With r²SCAN, we obtain for VCrMn (space group P4mm) an average volume of vanadium atoms by Bader partitioning of 11.6 Å³, an average volume of chromium atoms by Bader partitioning of 13.4 Å³ and an average volume of manganese atoms by Bader partitioning of 14.6 Å³. With r2SCAN+U+rVV10, we obtain for MoCsH2Cl8 (space group P-1) a Néel temperature of 2.3 K, a magnetic ordering temperature in the mean-field approximation of 4.2 K, a θCW of 0.30 K, a bandwidth of spin-wave excitations of 3.4 meV, a spin-wave velocity along the fastest direction of 1.1 km/s and a minimum magnon velocity v_min of 0.22 km/s. Calculations on K2Ag(CO3)2 (space group C2/m) with r²SCAN yield a shortest C–O bond length of 1.25 Å, a shortest Ag–O bond length of 2.15 Å and a shortest K–O bond length of 2.70 Å. With r²SCAN, we obtain for PtPdCa2 (space group P4/mmm) a total DOS at the Fermi energy calculated with SOC of 0.25 per eV per atom.